First-principles data

- AgTaWO6 (silver tantalum tungsten oxide) [No. 146], at 600 K: DFT-r2SCAN κL along a in a single 100 nm grain 2.6 W/m-K, lattice thermal conductivity along the b axis within a single 100 nm grain 2.6 W/m-K, lattice thermal conductivity along the c axis within a single 100 nm grain 2.5 W/m-K
- CoPt3O6 (cobalt platinum oxide) [No. 65]: DFT-r2SCAN magnetic moment 0.00 μ_B/atom
- MnSi4 [Im-3m], on the lattice of MnGe4: DFT-PBEsol lowest ω_opt(Γ) (< 0 if imaginary) -132.6 cm-1
- AuCl (gold chloride) [No. 141], oxygen-for-chlorine substitution: r2SCAN+rVV10 with HSE06 band edges no. of unpaired e⁻ (charge 0) 1, no. of unpaired e⁻ (charge -1) 0.00
- SrCu2(BO3)2 [I-42m], at 300 K: DFT-r2SCAN CV/V 2.26 MJ/(m³ K)
- CuPdSe (copper palladium selenide) [No. 12]: DFT-r2SCAN bulk modulus B 99 GPa
- TiWO4 (titanium tungsten oxide) [No. 10]: r2SCAN+U ⟨V_Bader⟩(Ti) 6.9 Å3, ⟨V_Bader⟩(W) 10.8 Å3, ⟨V_Bader⟩(O) 12.2 Å3
- CdAs (cadmium arsenide) [No. 61], temperature: 300: r2SCAN+rVV10 κL along c at 300 K (r2SCAN-BTE) 1.78 W/m-K
- B0.884N0.116:H glass (31 at.% H, density 1.175 g/cm³): r2SCAN+rVV10 (remark: a learned potential made the glass; this method failed its lab check; its conductivities tend to be low) thermal conductivity (Allen-Feldman, 100 K) 0.158 W/m-K, thermal conductivity (Allen-Feldman, 150 K) 0.216 W/m-K, thermal conductivity (Allen-Feldman, 200 K) 0.269 W/m-K, thermal conductivity (Allen-Feldman, 250 K) 0.315 W/m-K, thermal conductivity (Allen-Feldman, 400 K) 0.412 W/m-K, thermal conductivity (Allen-Feldman, 500 K) 0.449 W/m-K
- C14H9CuNO5 [P21]: r2SCAN+rVV10 magnetic moment 0.03 μ_B/atom
- Na2BiCu4O8 (sodium bismuth copper oxide) [No. 13]: DFT-r2SCAN (remark: the magnetic order is undecided) magnetic moment 0.07 μ_B/atom
- KY2OsO6 (potassium yttrium osmium oxide) [No. 14]: DFT-r2SCAN occupation n_2p per O atom 4.9, centroid of the occupied O 2p PDOS (E_VBM = 0) -3.38 eV
- Hf2TiS5Se [Cm], +3% uniaxial strain along [100]: rVV10 strain energy per atom 1.720 meV atom⁻¹, σ_uniaxial (tensile > 0) 0.769 GPa
- Y-Ni-Ga compound YNi4Ga6 [No. 187], neutral nickel-on-gallium antisite defect (12-fold site), 33-atom cell: PBEsol+DMFT largest persistent d-electron local moment in the paramagnet 0.112 Bohr magnetons, largest instantaneous d-shell magnetic moment 1.020 Bohr magnetons
- Ti3InN (titanium indium nitride) [No. 63], (130)-oriented surface: DFT-r2SCAN surface energy γ 1.84 J/m²
- Tb2TeS2 [No. 71]: r2SCAN+rVV10 shifted to the HSE06 gap n∞ 2.51, electronic part of the relative permittivity (εel) 6.29, real refractive index (589 nm) 2.75, long-wavelength refractive-index anisotropy 0.271, birefringence (λ = 589 nm) 0.418, photon energy hν at the 1 per micron onset of direct absorption 2.88 eV
- LiMg2NpO6 (lithium magnesium neptunium oxide) [No. 146]: DFT-r2SCAN E_above_hull 90 meV atom⁻¹, cohesive energy Ec 5.33 eV per atom, volumetric mass density 5.64 g cm⁻³, formation energy per atom including spin-orbit coupling -2.729 eV per atom
- Cd0.625Mg0.375S0.125Te0.875/CdTe on CdTe(001): HSE06 + SOC conduction band offset Ec(CdTe) − Ec(Cd0.625Mg0.375S0.125Te0.875) -0.135 eV, valence band offset Ev(Cd0.625Mg0.375S0.125Te0.875) − Ev(CdTe) -0.229 eV, theoretical energy gap of Cd0.625Mg0.375S0.125Te0.875 1.630 eV, theoretical energy gap of CdTe 1.266 eV
- In4SbTe3 [No. 139]: DFT (LDA) spin-fluctuation repulsion parameter μₛ 0.03
- LuLa3O (lutetium lanthanum oxide) [No. 221]: DFT-r2SCAN electronic density of states near the Fermi level (within about 0.4 eV) 0.874 states/eV per atom, arithmetic mean of the Voigt and Reuss shear moduli 30.41 GPa, polycrystalline Young's modulus (Hill) 77.08 GPa, elastic constant C11 85.21 GPa, elastic constant C12 40.98 GPa, elastic constant C13 40.23 GPa
- rhombohedral LiNbO3(11-20) with an orthorhombic RuB2(001) overlayer: r2SCAN+rVV10 (remark: this method failed a lab check: work of separation) separation work 1.75 J/m²
- La-Zn-Al compound La2Zn2Al [No. 65]: DFT-r2SCAN ρ × λ (worst axis) 17.1 ×10⁻¹⁶ Ω m²
- Cs2UP2O8 [No. 164]: r2SCAN+U conduction-band effective mass parallel to the ab plane 7.7 m_0
- Li2SnSe3·7H2O [No. 2]: r2SCAN+rVV10 mean Bader effective charge QB of Li 0.90 e, mean Bader effective charge QB of Sn 1.25 e, mean Bader effective charge QB of O -1.28 e, mean Bader effective charge QB of H 0.60 e, mean Bader effective charge QB of Se -0.86 e
- CaRh2Sn [Fm-3m]: DFT-r2SCAN Raman shift of the strongest line 142 cm-1
- calcium ferrite-type MgAl2O4 [Pnma], electrons: HSE06 + SOC S at carrier concentration 1e+18 cm⁻³ and T = 900 K -513 μV K⁻¹, S at carrier concentration 1e+19 cm⁻³ and T = 900 K -317 μV K⁻¹, S at carrier concentration 1e+20 cm⁻³ and T = 900 K -139 μV K⁻¹
- InNbO3 (indium niobium oxide) [No. 160]: r2SCANh theoretical bandgap energy 0.67 eV
- Sc-Fe-Ga compound Sc3FeGa5 [No. 38]: DFT-r2SCAN electronic DOS at the Fermi energy 0.42 per eV per atom
- DyVO4 (dysprosium vanadium oxide) [No. 141], holes: r2SCAN + SOC S at carrier concentration 1e+18 cm⁻³ and T = 300 K 725 μV K⁻¹, S at carrier concentration 1e+19 cm⁻³ and T = 300 K 527 μV K⁻¹, S at carrier concentration 1e+20 cm⁻³ and T = 300 K 330 μV K⁻¹, S at carrier concentration 1e+21 cm⁻³ and T = 300 K 152 μV K⁻¹
- La8CoIn3 [P63mc]: DFT-r2SCAN Vzz(Co) -0.34 ×10²¹ V/m², Co quadrupolar asymmetry parameter ηQ 0.00, size of the Co NMR quadrupolar coupling CQ 3.45 MHz, highest nuclear quadrupole resonance frequency of cobalt 0.738 MHz, Vzz(In) -3.30 ×10²¹ V/m², In quadrupolar asymmetry parameter ηQ 0.40
- Te2SeO7(010) [No. 31], O termination above Se, 2 O and O, from the bulk band edges: r2SCAN+rVV10 surface ionization potential 8.37 eV
- CuGeP2 [I-42d], -1% biaxial strain in the (001) plane: DFT-HSE06 lowest ω_opt(Γ) (< 0 if imaginary) 97.74 cm-1